Computed values

Crystal; Symmetry; Functional; Result
GePbCSn; No. 156; RPBE; "unit cell volume 104.1 Å³; number of atoms in the cell 4"
Sn4SSe3; No. 123; LDA; "unit cell volume 200.9 Å³; number of atoms in the cell 8; volume per atom 25.11 Å³"
L12 Ag3Au; -; revPBE; "cell volume V (Z = 1) 72.62 Å³; volume per atom 18.15 Å³"
Al5GaNAs5; No. 156; HSE06; "cell volume V 247.9 Å³; number of atoms in the cell 12"
HgAg2SiOTe2Se; No. 8; SevenNet-0 (machine-learned potential); unit cell volume (Z = 2) 428.9 Å³
Ga3AlSb3As; Pm; PBEsol; "cell volume (8 atoms) 217.5 Å³; volume per atom 27.18 Å³"
SnTiO4; No. 65; r2SCAN; cell volume (12 atoms) 135.4 Å³
Ga3Nb2Zr4N3; No. 15; r2SCAN; "volume of the unit cell 735.8 Å³; number of atoms in the cell 48"
GaCaN; No. 129; PBEsol; "conventional cell volume 93.48 Å³; number of atoms in the cell 6; volume per atom 15.58 Å³"
NbTa3C4; No. 221; SevenNet-l3i5 (machine-learned potential); "volume of the conventional unit cell 90.33 Å³; number of formula units Z 1"
γ-Ge3N4; Fd-3m; MACE-MPA-0 (machine-learned potential); "volume of the unit cell (56 atoms) 576.4 Å³; volume per atom 10.29 Å³"
B2AsP; No. 26; r2SCAN+rVV10; "cell volume 100.6 Å³; number of atoms in the cell 8"
GaAl3Te4; R-3m; HSE06+D3; "unit cell volume (hexagonal axes) 1406 Å³; number of formula units Z 6; volume per atom 29.30 Å³"
SnAg2MgTe4; No. 5; PBEsol; "unit cell volume 522.2 Å³; number of atoms in the cell 16; volume per atom 32.64 Å³"
Cu2O (cuprous oxide); No. 224; HSE06; "cell volume V 78.48 Å³; number of formula units Z 2; volume per atom 13.08 Å³"
Hg4TeSeS2; No. 8; MS2; "unit cell volume 462.1 Å³; number of formula units Z 2"